[optB88-vdW] ZrIrCuIn (#216): volume of the unit cell (Z = 4) = 277.4 Å³, volume per atom = 17.34 Å³
[DFT (PBEsol)] Ba2CuSi2O7 (#113): volume of the unit cell (24 atoms) = 361.4 Å³